Calculated properties

[DFT-PBEsol] rubidium chromium telluride RbCrTe2 [R3m, No. 160]: magnetization M = 0.75 μB/atom
[r2SCAN+SOC] L10 MnAl, +1% axial strain along [100] at fixed cross-section: magnetization M = 1.36 μB/atom
[HSE06+D3] Zr3Sb2S8 [R-3m, No. 166]: magnetization M = 0.00 μB/atom
[r2SCAN+rVV10] IrAsTe [P213, No. 198]: magnetization M = 0.00 μB/atom
[DFT (r2SCAN)] MnIrSi [P-62m]: magnetization M = 1.32 μB/atom
[DFT (r2SCAN)] Ga2CrTeO8 [Cmmm], -2.4% biaxial strain in the (001) plane: magnetization M = 0.17 μB/atom
[hybrid DFT (HSE06)] Pb5ZrTi4O15 [Cmm2]: magnetization M = 0.00 μB/atom
[DFT (r2SCAN)] manganese gallium carbide Mn3GaC [Pm-3m, No. 221]: magnetization M = 1.94 μB/atom [observed: saturation moment per atom = 0.852 μB (cubic perovskite, ferromagnetic cubic phase)]
[DFT (r2SCAN)] rubidium chromium sulfide RbCr5S8 [C2/m, No. 12]: magnetization M = 0.00 μB/atom
[DFT (r2SCAN)] scandium iridium antimonide Sc6IrSb2 [P-62m, No. 189]: magnetization M = 0.35 μB/atom
[DFT (r2SCAN)] ZrSi2-type HfSi2: magnetization M = 0.00 μB/atom
[DFT (r2SCAN)] cobalt indium oxide Co4InO8 [F-43m, No. 216]: magnetization M = 0.08 μB/atom